cubic KCo3Os4O12 (space group No. 204) | DFT-r2SCAN | mass per unit volume 9.28 g/cm^3 | formation energy ΔEcp relative to the most competing phases 120 meV per atom | cohesive energy Ec 5.21 eV atom⁻¹ | total DOS at the Fermi energy 0.21 per eV per atom
orthorhombic YCoNi4 (space group No. 65) | DFT-r2SCAN | mass per unit volume 7.88 g/cm^3 | formation energy ΔEcp relative to the most competing phases 18 meV per atom | cohesive energy Ec 4.82 eV atom⁻¹ | total DOS at the Fermi energy 0.72 per eV per atom
TiMnSi4 (space group F222) | DFT-r2SCAN | mass per unit volume 4.64 g/cm^3 | formation energy ΔEcp relative to the most competing phases 101 meV per atom | cohesive energy Ec 4.72 eV atom⁻¹ | total DOS at the Fermi energy 0.21 per eV per atom
orthorhombic BAsH5Br (space group No. 36) | HSE06+D3 | mass per unit volume 2.296 g/cm^3 | average nearest-neighbor distance 1.452 Å | a-axis length 7.875 Å | b 6.767 Å | c lattice constant 9.267 Å | mean bond length between the As site and its 3 nearest neighbours 1.496 Å